DFT results

trigonal ordered PbBeS₀.₅Se₁.₅ [#156] by PBEsol → volume of the conventional unit cell (8 atoms) 193.1 Å³
orthorhombic CsZn₂AlTe₄ [#46] by HSEsol → unit-cell volume (Z = 4) 1214 Å³
orthorhombic ReAlSi [#43] by r²SCAN → cell volume V (Z = 8) 322.1 Å³, volume per atom 13.42 Å³
Cs6PtS2 [P-3m1] by r2SCAN+rVV10 → cell volume V (9 atoms) 390.7 Å³
tetragonal SrCaLa₂Pt [#123] by MACE-MPA-0 (machine-learned potential) → unit cell volume (5 atoms) 196.4 Å³
trigonal TiVS₂Se₂ [#164] by r2SCAN+rVV10 → unit cell volume 119.0 Å³, number of formula units Z 1
Hf4AgCu [P4/mmm] by PBEsol → volume of the conventional unit cell 114.0 Å³, number of formula units Z 1
H6P3O5Cl3 [P1] by r2SCAN+D3 → conventional cell volume 252.8 Å³, number of atoms in the cell 17, volume per atom 14.87 Å³
trigonal Li₃Ta₄S₈ [#164] by r2SCAN+rVV10 → volume of the conventional unit cell 244.0 Å³, number of formula units Z 1
tetragonal Ti₂WNi [#123] by OFR2 → unit-cell volume (4 atoms) 58.05 Å³
rhombohedral RbClO₃ (rubidium chlorate) [#160] by r2SCAN0 → volume of the conventional unit cell (hexagonal axes, Z = 3) 257.4 Å³
orthorhombic BeHgMgTe₃ [#44] by GAM → volume of the unit cell 389.2 Å³, number of atoms in the cell 12
Li5Ga4 [P-3m1] by PBEsol → conventional cell volume (Z = 1) 131.0 Å³
1T-hafnium disulfide by BEEF-vdW → volume of the conventional unit cell 72.47 Å³, number of formula units Z 1
orthorhombic Li₄AgFeO₄ [#41] by PBE+U → volume of the conventional unit cell 443.2 Å³, number of atoms in the cell 40, volume per atom 11.08 Å³
tetragonal Ni₅CdP [#123] by r2SCAN+rVV10 → conventional cell volume (7 atoms) 83.77 Å³
rhombohedral Fe₅Co₂Ni [#160] by PBEsol → cell volume (hexagonal axes, 24 atoms) 263.8 Å³
rhombohedral CeB₂C [#166] by r2SCAN+rVV10 → unit cell volume (hexagonal axes, 36 atoms) 425.5 Å³
tetragonal Pb₃SnSTe₃ [#123] by LDA → unit-cell volume 238.8 Å³, number of atoms in the cell 8
monoclinic Ca₂N₂H [#15] by HSE06 → conventional cell volume 296.2 Å³, number of formula units Z 4
tetragonal CoGaRhO₄ [#91] by r2SCAN+U → volume of the unit cell 300.4 Å³, number of atoms in the cell 28
monoclinic C₁₅H₂₀O₃ [#9] by r2SCAN+rVV10 → unit-cell volume (Z = 4) 1213 Å³
trigonal Ge₂Sc₂Te₅ [#164] by LDA → unit cell volume 244.2 Å³, number of formula units Z 1
orthorhombic ReFeSi [#40] by r²SCAN → unit cell volume 284.9 Å³, number of formula units Z 8
hexagonal YAg₂ [#191] by PBEsol → volume of the unit cell 62.91 Å³, number of atoms in the cell 3, volume per atom 20.97 Å³
cubic MgYAuGa [#216] by PET-MAD-S 1.6 (machine-learned potential) → unit cell volume 328.2 Å³, number of formula units Z 4
rutile NbO2 [P42/mnm] by PBE → volume of the conventional unit cell 71.39 Å³, number of atoms in the cell 6
KBr [Pm-3m] by PBEsol → cell volume 60.27 Å³, number of formula units Z 1
SrPbO2 [P-3m1] by HSE06 → cell volume 137.5 Å³, number of formula units Z 2, volume per atom 17.19 Å³
cubic Mn₃Al [#225] by MS2 (remark: not the ground state; doubtful) → unit cell volume (16 atoms) 190.6 Å³
rhombohedral Hf₄ZnC₂N [#166] by r²SCAN → cell volume (hexagonal axes) 334.3 Å³, number of formula units Z 3
rhombohedral CoBe₈Ga [#160] by PBEsol → conventional cell volume (hexagonal axes) 520.2 Å³, number of atoms in the cell 60